Computed values

Compound & Symmetry & Functional & Remark & Top optical phonon [cm-1] \\
\hline
AgYSrS2Se & No. 63 & HSE06 & without LO-TO splitting & 277 \\